DFT results

With hybrid DFT (HSE06), we obtain for Ni5O8 [R-3m] a calculated band-gap energy of 2.04 eV.
Calculations on NaLi2LaP2 [P-3m1] (for T = 600 K) with DFT (r2SCAN) yield a lattice thermal conductivity along the a axis within a single 100 nm grain of 1.4 W/m-K, an intragrain lattice thermal conductivity along b for a grain size of 100 nm of 1.4 W/m-K and a lattice thermal conductivity along the c axis within a single 100 nm grain of 0.76 W/m-K.
With DFT (r2SCAN), we obtain for MgAg2Ga [P4/mmm] a volume of 17.4 Å^3/atom.
Calculations on K3CmBr6 [P2_1/c] with r2SCAN+rVV10 yield a formation enthalpy of -2.02 eV/atom.
Calculations on Y5Ag [P4/mmm] with DFT (r2SCAN) yield an optical reflectivity R at 450 nm of 49 %, an optical reflectivity R at 550 nm of 50 %, an optical reflectivity R at 633 nm of 49 % and an optical reflectivity R at 650 nm of 50 %.
Calculations on Cu2InAuSn2 [P-4m2] with hybrid DFT (HSE06) yield a minimum optical phonon frequency ω_min at the Γ point (imaginary modes negative) of 50.55 cm-1.
Calculations on Hf4NbZn3 [P4/mmm] with DFT (r2SCAN) yield a ⟨V_Bader⟩(Hf) of 17.1 Å3, a ⟨V_Bader⟩(Nb) of 21.3 Å3 and a ⟨V_Bader⟩(Zn) of 19.2 Å3.
With DFT (r2SCAN), we obtain for Ca2RuInN [P4/mmm] (remark: metallic, and in good metals electrons carry most of the heat) a bulk modulus divided by modulus of rigidity of 1.71, a longitudinal elastic wave velocity (v_l) of 5.31 km s⁻¹, a shear wave velocity of 3.05 km s⁻¹, a Debye-averaged speed of sound of 3.38 km s⁻¹, a T_D of 374 K and a minimum lattice contribution to the thermal conductivity of 0.87 W/m-K.
With DFT (r2SCAN), we obtain for YCrS3 [Pnma] a d(log moment)/d(log volume) of 0.27 and a bulk modulus B of 88.5 GPa.
With hybrid DFT (HSE06), we obtain for S at the O position in amorphous O-Zr (33.3 at.% Zr, balance O) (avg. over sites) (remark: this method failed its lab check; a learned potential made the glass) a transition level ε(2+/+) measured from the VBM of 3.26 eV, a transition level ε(2+/+) measured down from the CBM of 1.95 eV, a transition level ε(+/0) measured from the VBM of 1.97 eV, a donor ionization energy (+/0) of 3.24 eV, an acceptor ionization energy (0/-) of 4.58 eV and a transition level ε(0/-) measured down from the CBM of 0.63 eV.
With r2SCAN+rVV10, we obtain for Rh(001) in contact with ZnF2(110) (rutile structure) (remark: this method failed a lab check: a work of adhesion's change between two substrates) an interface separation energy of 0.940 J m-2, a W_ad (capped at 2γ_metal) of 0.937 J m-2 and a wetting angle of 134 °.
With DFT (r2SCAN), we obtain for ScPt4Zn3 [I4/mmm] a K_0 of 185 GPa.